Simulation summary

- Hf2(CN2)N2 in P-3m1: DFT (r2SCAN) electron density of states mass 1.8 m_e, effective density of conduction states at 300 K 5.9e+19 per cm³, distance to the next conduction band 1.14 eV, hole mass 1.4 m_e, hole density of states mass 4.1 m_e, effective density of valence states at 300 K 2.1e+20 per cm³
- Cd3CaCs4F12 in Im-3m, no. 229: DFT (r2SCAN) electron density of states mass 0.51 m_e, effective density of conduction states at 300 K 9.1e+18 per cm³, distance to the next conduction band 2.15 eV, hole mass 1.2 m_e, hole density of states mass 1.1 m_e, effective density of valence states at 300 K 3e+19 per cm³